Computed values

BiTeCl in P63mc, at 600 kelvin by r²SCAN+rVV10 → median group velocity of heat-carrying phonons along the direction of lowest thermal conductivity 0.83 km s⁻¹, median heat-carrier lifetime in the least thermally conductive direction 15 ps
Y3RhIrPtZn3 in P-6 by r²SCAN → V/N 19.1 Å3/atom